rhombohedral Zr$_6$O$_3$N (R3, no. 146) by DFT (r2SCAN) → unit cell volume (hexagonal axes, Z = 3) 432.3 Å³